* Ga2 In1 P3 (No. 44): PET-OMAD-S (machine-learned potential) unit-cell volume 261.1 Å³, number of formula units Z 2
* B2 P1 Sb1 (No. 160): GGA-PBEsol cell volume (hexagonal axes) 175.1 Å³, number of formula units Z 3
* cubic Laves phase TmAl2: GGA-PBEsol conventional cell volume 471.2 Å³, number of atoms in the cell 24
* Co3 Pt2 (No. 166): EAM (force field) unit cell volume (hexagonal axes) 189.0 Å³, number of atoms in the cell 15
* Pb1 Se2 (No. 205): r2SCAN+rVV10 cell volume (Z = 4) 370.0 Å³
* C1 Sn2 (No. 119): HISS unit cell volume 256.9 Å³, number of atoms in the cell 12, volume per atom 21.41 Å³
* Be3 Ni5 Si4 (No. 160): r²SCAN cell volume V (hexagonal axes, Z = 3) 389.9 Å³, volume per atom 10.83 Å³
* Mn1 O5 Ti2 (No. 63): HSE unit cell volume 374.7 Å³, number of atoms in the cell 32, volume per atom 11.71 Å³